First-principles data

compound  symmetry  case  functional  remark  result
Cu2AsSeS2  Cmc21  -  HSE06  -  theoretical bandgap energy 0.00 eV
monoclinic B6Ba3H2O13  Pc, #7  -  r2SCAN  without LO-TO splitting  maximum zone-center phonon frequency (no LO-TO splitting) 3431 1/cm
orthorhombic Al8O14Sn  Pmc2_1, #26  -  r2SCAN  -  density 3.36 g cm⁻³; energy above the convex hull of competing phases 159 meV per atom; cohesive energy per atom 6.08 eV per atom
hexagonal AuCuIrMg3Y3  P-6, #174  -  r2SCAN  -  electric field gradient (EFG) Vzz at yttrium nuclei 4.76 ×10²¹ V/m²; Y quadrupolar asymmetry parameter ηQ 0.55; electric field gradient (EFG) Vzz at magnesium nuclei -0.51 ×10²¹ V/m²; Mg quadrupolar asymmetry parameter ηQ 0.10; abs(CQ) for Mg 2.46 MHz; highest pure quadrupole resonance frequency of magnesium 0.736 MHz
bilayer with PtTeS on top of W0.75Mo0.25Te2  -  -  HSE06 with r2SCAN's spin-orbit shift  unreliable, as it has next to no gap  theoretical bandgap of W0.75Mo0.25Te2 1.22 eV; theoretical bandgap of PtTeS 1.23 eV
monoclinic BiF7Ge  P2_1, #4  electrons in the conduction band  r2SCAN + spin-orbit coupling  -  maximum power factor per unit relaxation time (PF/τ) at 300 K 3.6 ×10¹⁰ W/(m K² s); maximum power factor per unit relaxation time (PF/τ) at 600 K 9.5 ×10¹⁰ W/(m K² s); maximum power factor per unit relaxation time (PF/τ) at 900 K 15 ×10¹⁰ W/(m K² s)
monoclinic C6H8N2O2  P2_1/c, #14  at 8 GPa  rVV10  without LO-TO splitting  maximum zone-center phonon frequency (no LO-TO splitting) 3155 1/cm
amorphous 56.2SiO2–22.9GeO2–16.7TiO2–4.2B2O3 (mol%)  -  -  r2SCAN+rVV10  a learned potential made the glass; the cells have voids  constant-volume specific heat (harmonic approximation, 500 K) 0.836 J/g·K; constant-volume specific heat (harmonic approximation, 600 K) 0.886 J/g·K